Computed values

Mo3S3I in R-3 was studied in r2SCAN, where its mean Bader charge (Mo) equals 0.98 e, its mean Bader charge (S) equals -0.89 e and its mean Bader charge (I) equals -0.29 e.
Within r2SCAN, RuYSi2 in P21/m is found to have an energy of formation of -0.90 eV/atom.
A P monovacancy in InRbCs2P2 in Ibam was studied in r2SCAN+rVV10 with HSE06 band edges, where its emission width at 300 K (hole capture at charge 0) equals 0.26 eV.
The (100) surface of YCu3O4 in Pm-3n (ending in half a plane of YCu2 over CuO4) was studied in r2SCAN, where its outer atoms move out from slab middle (Y) equals -0.22 Å.
TaCo2Al in Fm-3m (-2.25% biaxial strain in the (001) plane) was studied in r2SCAN, where its lowest optical phonon at the zone centre (negative if imaginary) equals 206.1 cm⁻¹.
Within r2SCAN+rVV10, Pu3SeI7 in P3m1 is found to have a cohesive energy of 3.64 eV/atom, a density of 6.11 g/cm³ and a formation energy with spin-orbit coupling of -1.417 eV/atom.
Within HSE06, GaHg2AgTe4 in I-42m is found to have a calculated least direct gap of 0.60 eV.
Within a fit to the RPA's screening (on r2SCAN's bands), bismuth sesquioxide in R-3c is found to have an inverse range of the screening of 1.31 Å⁻¹.
beryllium dibromide in Ibam was studied in r2SCAN, where its calculated band gap equals 5.96 eV.
Within r2SCAN with HSE06 band edges, TiSi on Si(111), with segregated N (remark: this method failed its lab check) is found to have an electron barrier of 0.44 eV and a hole barrier of 0.68 eV.
BaYAgO3 in P21/m (at 600 K) was studied in r2SCAN, where its lattice thermal conductivity (a) equals 1.4 W/(m K), its lattice thermal conductivity (b) equals 1.8 W/(m K) and its lattice thermal conductivity (c) equals 1.6 W/(m K).
Within r2SCAN+rVV10, Ag3SnSe2S2 in C2 is found to have a field gradient Vzz (Sn) of -0.29 ×10²¹ V/m², a field gradient's asymmetry (Sn) of 0.32, a field gradient Vzz (Se) of 24.1 ×10²¹ V/m², a field gradient's asymmetry (Se) of 0.12, a field gradient Vzz (S) of 10.3 ×10²¹ V/m² and a field gradient's asymmetry (S) of 0.04.
Within r2SCANh, NaNbO3 in P-31c is found to have an electronic permittivity of 3.70, a lowest optical vibration at Γ of -85 cm⁻¹ and a highest vibration at Γ, with the longitudinal shift of 764 cm⁻¹.
Within r2SCAN+U, V3O4F2 in P-1 is found to have an electron mass (at 12° from c) of 1.9 m_e, an electron mass (at 16° from [110]) of 3.3 m_e and an electron mass (at 4° from [1−10]) of 10 m_e.
Within PBEsol, CuIr in I41/amd (remark: without LO-TO splitting) is found to have a top optical phonon of 233 cm-1.
Within r2SCAN+rVV10, PtCs3O2 in Pnnm is found to have an electron density of states mass of 6.0 m_e, an effective density of conduction states at 300 K of 3.6e+20 per cm³, a distance to the next conduction band of its spin of 0.00 eV, a hole mass of 6.5 m_e, a hole density of states mass of 8.4 m_e and an effective density of valence states at 300 K of 6.1e+20 per cm³.